formula & symmetry & case & functional & share of the lattice thermal conductivity that is tunnelling between modes at 300 K by the Boltzmann equation in r2SCAN, with one element's mass changed [%] & share of the heat-carrying phonons' scattering that is by four-phonon collisions at 300 K by the Boltzmann equation in r2SCAN, with one element's mass changed [%] & free path beyond which half of the heat is carried at 300 K by the Boltzmann equation in r2SCAN, with one element's mass changed [nm] & lattice thermal conductivity along a at 300 K by the Boltzmann equation in r2SCAN, with one element's mass changed [W/(m K)] & lattice thermal conductivity along b at 300 K by the Boltzmann equation in r2SCAN, with one element's mass changed [W/(m K)] & lattice thermal conductivity along c at 300 K by the Boltzmann equation in r2SCAN, with one element's mass changed [W/(m K)] \\
\hline
Ca$_{2}$SiSe$_{4}$ & Pnma & temperature: 300, mass of: Se, mass: 16.0 & Boltzmann equation in r2SCAN, with Se's mass set to 16 & 6.61 & 8.7 & 67.9 & 2.51 & 3.88 & 4.69 \\
InAl2N3 & Cmc21 & temperature: 300, mass of: In, mass: 27.0 & Boltzmann equation in r2SCAN, with In's mass set to 27 & 0.00 & 3.0 & 320.0 & 117.47 & 129.99 & 130.11 \\
HgZn2Se3 & Cc & temperature: 300, mass of: Hg, mass: 112.4 & Boltzmann equation in r2SCAN+rVV10, with Hg's mass set to 112.4 & 8.69 & 26.3 & 40.5 & 2.02 & 1.65 & 2.07 \\
MgHgTe$_{2}$ & P$\bar{4}$m2 & temperature: 300, mass of: Hg, mass: 112.4 & Boltzmann equation in r2SCAN+rVV10, with Hg's mass set to 112.4 & 4.47 & 39.0 & 13.9 & 1.57 & 1.57 & 1.25 \\
chalcopyrite BeSnAs$_{2}$ & I$\bar{4}$2d & temperature: 300, mass of: Sn, mass: 72.6 & Boltzmann equation in r2SCAN+rVV10, with Sn's mass set to 72.6 & 0.48 & 6.8 & 275.3 & 32.73 & 32.73 & 27.70 \\
Cd$_{4}$TeSe$_{3}$ & R3m & temperature: 300, grain: 20, mass of: Cd, mass: 65.4 & Boltzmann equation in r2SCAN+rVV10, with Cd's mass set to 65.4 & 4.00 & 31.0 & 58.9 & 4.17 & 4.17 & 3.50 \\